Calculations on Mn3AgAsTe2 in Imm2, No. 44 with r2SCAN+rVV10 yield a volume of 24 Å³/atom. With r2SCAN+rVV10, we obtain for melt-quenched amorphous silicon zirconium oxynitride (Si0.95Zr0.05O1.381N0.413) (remark: a learned potential made the glass) a Cahill-Pohl minimum thermal conductivity at 300 K of 1.2 W/(m K), a Cahill-Pohl minimum thermal conductivity at high temperature of 1.5 W/(m K), a longitudinal speed of sound of 6.82 km/s and a transverse speed of sound of 3.99 km/s. Calculations on YPSe4 in P-1, No. 2 with r2SCAN+rVV10 yield an energy above hull of 0.0 meV/atom, a cohesive energy of 4.10 eV/atom and a density of 4.47 g/cm³. With DFT (r2SCAN), we obtain for Mn2RuSn in I-4m2 a bulk modulus of 134 GPa. With DFT (r2SCAN), we obtain for ordered Mg0.5Zn0.5S in Pna21, No. 33 (300 K) a cubic forces at classical thermal displacements percent of harmonic of 21, a four phonon percent of heat carrying phonons scattering of 8 and a tunnelling percent of conductivity of 1. With DFT (r2SCAN), we obtain for HfTiZnC in R3m, No. 160 a formation energy of -0.6 eV/atom. With DFT (r2SCAN), we obtain for LaGa3O3 in P-3m1 a formation energy of -1.7 eV/atom. Calculations on MnCo5 in Cmmm, No. 65 with DFT (r2SCAN) yield a volume of 11 Å³/atom. With r2SCAN+rVV10, we obtain for Ba2SI2 in R-3m, No. 166 a theoretical least direct gap with spin-orbit coupling of 3.07 eV. With GW (G0W0 from r2SCAN), we obtain for orthorhombic LaBO3 a quasiparticle weight at valence top of 0.78. With r2SCAN+U+rVV10, we obtain for NiCl2·4H2O in P21/c, No. 14 a largest spin moment within a sphere of 1.71 μB and a best other order less best altermagnet of -0.6 meV per magnetic atom. Calculations on AuCdCuZn in F-43m, No. 216 with DFT (r2SCAN) yield a density of states within about 0.2 eV of the Fermi level of 0.238 states/eV per atom, a mean Fermi velocity of 14.30 10⁵ m/s, a Drude plasma energy (mean over directions) of 9.105 eV and a resistivity times mean free path, ρλ (mean over directions) of 8.547 10⁻¹⁶ Ω m². With HSE06 + spin-orbit coupling, we obtain for electron carriers in SrB4O6F2 in P-1, No. 2 a Seebeck coefficient at 300 K (doping 1e+18 per cm³) of -438 μV/K, a Seebeck coefficient at 300 K (doping 1e+19 per cm³) of -244 μV/K and a Seebeck coefficient at 300 K (doping 1e+20 per cm³) of -86 μV/K. With DFT (r2SCAN), we obtain for Fe2SnSb2 in C2/c, No. 15 a field gradient Vzz (Fe) of -4.24 ×10²¹ V/m², a field gradient's asymmetry (Fe) of 0.26, a field gradient Vzz (Sn) of 27.0 ×10²¹ V/m², a field gradient's asymmetry (Sn) of 0.12, a field gradient Vzz (Sb) of 22.7 ×10²¹ V/m² and a field gradient's asymmetry (Sb) of 0.22. Calculations on Mg2IrGe2 in P4/mbm with DFT (r2SCAN) yield an electrons per atom (filled shells, Ir 5d) of 8.3, a band centre from the Fermi level (filled shells, Ir 5d) of -2.69 eV, an electrons per atom (filled shells, Ge 4s) of 1.5, a band centre from the Fermi level (filled shells, Ge 4s) of -9.23 eV, an electrons per atom (filled shells, Ge 4p) of 3.5 and a band centre from the Fermi level (filled shells, Ge 4p) of -3.57 eV. Calculations on GaCrF4 in C2/c with r2SCAN+U yield a mean spins with what they induce (Cr) of 3 μB. Calculations on the 119Sn Mössbauer spectrum of Sr2Rh2Sn in Fdd2, No. 43 with DFT (r2SCAN) yield an isomer shift against CaSnO3 or SnO2 (Sn) of 1.74 mm/s, a quadrupole splitting (Sn) of 1.23 mm/s, a field gradient Vzz (Sn) of -14.9 ×10²¹ V/m² and a field gradient's asymmetry (Sn) of 0.02. With DFT (r2SCAN), we obtain for Sc4AsS4 in I4/m an elastic constant (C16) of -18.2 GPa. With DFT (r2SCAN), we obtain for CaScIrO6 in P-31c, No. 163 (600 K) a cubic forces at classical thermal displacements percent of harmonic of 23, a four phonon percent of heat carrying phonons scattering of 10 and a tunnelling percent of conductivity of 17. Calculations on Mg3Rh3Ga2 in Immm, No. 71 with DFT (r2SCAN) yield a states at the Fermi level per eV per atom of its element (Rh 4d) of 0.29, a states at the Fermi level per eV per atom of its element (Ga 4s) of 0.034 and a states at the Fermi level per eV per atom of its element (Ga 4p) of 0.15. Calculations on LiTiO2 in Fd-3m with r2SCAN+DMFT at 600 K with no U on the anions, paramagnetic, from the conductivity under 0.5 eV yield a plasma energy of the conductivity under 0.5 eV by DMFT of 3.02 eV. With DFT (r2SCAN), we obtain for ordered Ba0.5Ca0.5Sn in Cmcm, No. 63 a quadrupole coupling size (Ca) of 0.890 MHz, a highest NQR line (Ca) of 0.189 MHz, a field gradient Vzz (Sn) of -19.1 ×10²¹ V/m² and a field gradient's asymmetry (Sn) of 0.64. With r2SCAN+rVV10, we obtain for Tl2AgPdCl6 in I4/m, No. 87 a mean Bader charge (Tl) of 0.80 e, a mean Bader charge (Ag) of 0.75 e, a mean Bader charge (Pd) of 0.88 e and a mean Bader charge (Cl) of -0.54 e. With DFT (r2SCAN), we obtain for FeAm4OS6 in P63mc a site moments (Fe) of -3.57 μB and a site moments (O) of -0.12 μB.